When Rh2AgGe (space group P4/mmm) is calculated with PBEsol+DMFT, the Sommerfeld parameter γ is 6.620 mJ/(mol K²).
When Co4Cu3 (space group I4/mmm, No. 139) is calculated with PBEsol+DMFT, the Sommerfeld parameter γ is 98.91 mJ/(mol K²).
When NbTiMo4 (space group Cmmm) is calculated with PBEsol+DMFT, the Sommerfeld parameter γ is 8.916 mJ/(mol K²).
When Fe4CoGa5 (space group P4/mmm, No. 123) is calculated with PBEsol+DMFT, the Sommerfeld parameter γ is 54.40 mJ/(mol K²).
We ran PBEsol+DMFT on ScHfTi2P2 (space group I4mm) and found that its Sommerfeld parameter γ is 11.526 mJ/(mol K²).
When Cr5B3 (space group I4/mcm, No. 140) is calculated with PBEsol+DMFT, the Sommerfeld parameter γ is 17.120 mJ/(mol K²).
We ran PBEsol+DMFT on Ni2Co3Pd2 (space group C2/m, No. 12) and found that its Sommerfeld parameter γ is 227.92 mJ/(mol K²).
When CoFe5 (space group Amm2, No. 38) (uniaxial [100] strain of +0.8%) is calculated with PBEsol+DMFT, the Sommerfeld parameter γ is 28.002 mJ/(mol K²).
When LiCoN (space group Pmn21, No. 31) ((010)-plane biaxial strain: +4.5%, cell clamped out of plane) is calculated with PBEsol+DMFT, the Sommerfeld parameter γ is 8.121 mJ/(mol K²).
When HfNi4Au (space group F-43m, No. 216) is calculated with PBEsol+DMFT, the Sommerfeld parameter γ is 13.716 mJ/(mol K²).
When LaMo2Ga2C (space group P4/mmm) is calculated with PBEsol+DMFT, the Sommerfeld parameter γ is 8.064 mJ/(mol K²).
We ran PBEsol+DMFT on VTa2Si2 (space group P4/mbm, No. 127) and found that its Sommerfeld parameter γ is 10.735 mJ/(mol K²).
When D022 trinickel aluminide (Ni3Al) is calculated with PBEsol+DMFT, the Sommerfeld parameter γ is 16.184 mJ/(mol K²). Experimentally, Ni3Al (Pm-3m) has a Sommerfeld coefficient of 35.732 mJ/(mol K²).
We ran PBEsol+DMFT on a (001)-oriented film of Hf2CoNi6 (thickness ≈ 12 Å, indices referred to the ordered cell, Pt substituted for the outermost Ni) and found that its Sommerfeld parameter γ is 36.216 mJ/(mol K²).
We ran PBEsol+DMFT on ZrTiGaC (space group Pm) (1 + 1 superlattice) and found that its Sommerfeld parameter γ is 4.040 mJ/(mol K²).
When Hf2CrMn (space group Fm-3m, No. 225) (-3% axial strain along [111] at fixed cross-section) is calculated with PBEsol+DMFT, the Sommerfeld parameter γ is 39.172 mJ/(mol K²).
We ran PBEsol+DMFT on Hf2NbVN4 (space group P-1, No. 2) (80% unlike-species pairs, P-1 ordering) and found that its Sommerfeld parameter γ is 3.344 mJ/(mol K²).
When ScNi2Cd (space group Fm-3m, No. 225) is calculated with PBEsol+DMFT, the Sommerfeld parameter γ is 8.048 mJ/(mol K²).
We ran PBEsol+DMFT on TaCo2P2 (space group P-3m1) (on the lattice of ZrCo2P2) and found that its Sommerfeld parameter γ is 8.055 mJ/(mol K²).
When Sr2Cu3O5 (space group Cmmm) (-1.6% uniaxial strain along [100]) is calculated with PBEsol+DMFT, the Sommerfeld parameter γ is 9.75 mJ/(mol K²).
We ran PBEsol+DMFT on ZrNiSi (space group P4/nmm) and found that its Sommerfeld parameter γ is 4.632 mJ/(mol K²).
When WTiS2Se2 (space group P3m1, No. 156) is calculated with PBEsol+DMFT, the Sommerfeld parameter γ is 3.276 mJ/(mol K²).
When MoIr2Al (space group P4/mmm, No. 123) is calculated with PBEsol+DMFT, the Sommerfeld parameter γ is 2.776 mJ/(mol K²).
We ran PBEsol+DMFT on V2Mn3Al (space group Cmmm, No. 65) (uniaxial [100] strain of +0.8%) and found that its Sommerfeld parameter γ is 48.294 mJ/(mol K²).